We ran r2SCAN+rVV10 with HSE06 band edges on GaGeTe(0001) with a Ti(0001) overlayer (remark: this method failed a lab check: a barrier's change between two metals on one substrate) and found that its electron barrier is 0.416 eV and its hole barrier is 0.388 eV.
When NbC on F-terminated diamond(110) is calculated with r2SCAN with HSE06 band edges (remark: this method failed its lab check), the electron barrier is 0.28 eV and the hole barrier is 5.02 eV.
When Nb3Te/6H-SiC(000-1) is calculated with r2SCAN with HSE06 band edges (remark: this method failed its lab check), the electron barrier is 1.42 eV and the hole barrier is 1.49 eV.
We ran r2SCAN+rVV10 with HSE06 band edges on P63/mmc Zr2InN(0001) on P-3m1 PtS2(0001) (remark: this method failed a lab check: a barrier's change between two metals on one substrate) and found that its electron barrier is 0.85 eV and its hole barrier is 0.35 eV.
We ran r2SCAN+rVV10 with HSE06 band edges on Cu(111) bonded to SrO(001) and found that its electron barrier is 2.35 eV.
We ran r2SCAN+rVV10 with HSE06 band edges on ZnAl2Te4(100) with a Pt(100) overlayer (remark: this method failed a lab check: a barrier's change between two metals on one substrate) and found that its electron barrier is 1.56 eV and its hole barrier is 0.640 eV.
When Im-3m Na(110) on I-42d ZnGeP2(100) is calculated with r2SCAN+rVV10 with HSE06 band edges (remark: this method failed a lab check: a barrier's change between two metals on one substrate), the electron barrier is 0.82 eV and the hole barrier is 1.05 eV.
We ran r2SCAN+rVV10 with HSE06 band edges on ferroelectric orthorhombic HfO2(100) with a LaSn3(110) overlayer (remark: this method failed a lab check: a barrier's change between two metals on one substrate) and found that its electron barrier is 1.37 eV and its hole barrier is 4.67 eV.
We ran r2SCAN with HSE06 band edges on CoSi2/BP(001) (remark: this method failed a lab check: a barrier's change between two contacts on one III–V crystal; this method failed a lab check: a barrier's change between two nitrides or other such compounds on Si or Ge) and found that its electron barrier is 1.05 eV and its hole barrier is 0.900 eV.
When PtSi on ZnS(001) is calculated with r2SCAN with HSE06 band edges (remark: this method failed a lab check: a barrier's change between two contacts on one III–V crystal; this method failed a lab check: a barrier's change between two nitrides or other such compounds on Si or Ge), the electron barrier is 1.68 eV and the hole barrier is 1.68 eV.
We ran r2SCAN with HSE06 band edges on Hf5Ga3 on AlGaAs2(001) (remark: this method failed its lab check) and found that its electron barrier is 0.80 eV and its hole barrier is 0.94 eV.
We ran r2SCAN with HSE06 band edges on MoNi3/Cd2SeTe(110) (remark: this method failed its lab check) and found that its electron barrier is -0.22 eV and its hole barrier is 1.32 eV.
When PdSi/Si(001), with segregated Mg is calculated with r2SCAN with HSE06 band edges (remark: this method failed its lab check), the electron barrier is 0.60 eV and the hole barrier is 0.52 eV.
We ran r2SCAN with HSE06 band edges on Pd2Si on AlAs(110) (remark: this method failed a lab check: a barrier's change between two contacts on one III–V crystal; this method failed a lab check: a barrier's change between two nitrides or other such compounds on Si or Ge) and found that its electron barrier is 1.03 eV and its hole barrier is 0.967 eV.
When monoclinic BiVO4(010) with a body-centered cubic W(100) overlayer is calculated with r2SCAN+rVV10 with HSE06 band edges (remark: this method failed a lab check: a barrier's change between two metals on one substrate), the electron barrier is 0.475 eV and the hole barrier is 2.66 eV.
When Cu(111) bonded to Nb2O5(100) is calculated with r2SCAN+rVV10 with HSE06 band edges, the electron barrier is 0.36 eV.
We ran r2SCAN with HSE06 band edges on LaSi/CdZnTe2(001) (remark: this method failed a lab check: a barrier's change between two contacts on one III–V crystal; this method failed a lab check: a barrier's change between two nitrides or other such compounds on Si or Ge) and found that its electron barrier is 0.28 eV and its hole barrier is 1.20 eV.
We ran r2SCAN with HSE06 band edges on YGa2/diamond(111) (remark: this method failed its lab check) and found that its electron barrier is 3.68 eV and its hole barrier is 1.62 eV.
We ran r2SCAN with hybrid band edges on a-Ga0.9Lu0.1O1.09N0.27 deposited on GaN (remark: a learned potential made the glass; this method failed a lab check: barrier for electrons) and found that its electron barrier is 0.463 eV.
We ran r2SCAN+rVV10 with HSE06 band edges on Cu2ZnSnS4(001) with a NbP(001) overlayer (remark: this method failed a lab check: a barrier's change between two metals on one substrate) and found that its electron barrier is 0.433 eV and its hole barrier is 0.896 eV.
When Sr2Nb2O7(010) with a NdCd(100) overlayer is calculated with r2SCAN+rVV10 with HSE06 band edges (remark: this method failed a lab check: a barrier's change between two metals on one substrate; 4f levels left out), the electron barrier is -0.13 eV and the hole barrier is 4.18 eV.
We ran r2SCAN+rVV10 with HSE06 band edges on BaS(100) with a Nb2Se(100) overlayer (remark: this method failed a lab check: a barrier's change between two metals on one substrate) and found that its electron barrier is 0.297 eV and its hole barrier is 2.77 eV.
When ScNi2/O-terminated diamond(001) is calculated with r2SCAN with HSE06 band edges (remark: this method failed its lab check), the electron barrier is 3.84 eV and the hole barrier is 1.46 eV.
When Bi on AlAs(110) is calculated with r2SCAN with HSE06 band edges (remark: this method failed a lab check: a barrier's change between two contacts on one III–V crystal; this method failed a lab check: a barrier's change between two nitrides or other such compounds on Si or Ge), the electron barrier is 1.01 eV and the hole barrier is 0.978 eV.